Calculated properties

a study of an altermagnet's splitting in HSE06 (with r2SCAN+U's k-mesh correction) predicts that NiAs$_{2}$O$_{4}$ (#135) (remark: from a coarse k-mesh) has a mean altermagnetic splitting in HSE06 of 0.033 eV. a test of r2SCAN+U's magnetic order (no splitting calculated) gives SnV3O8 (P1) (remark: not an altermagnet) a mean altermagnetic splitting in HSE06 of 0.000 eV.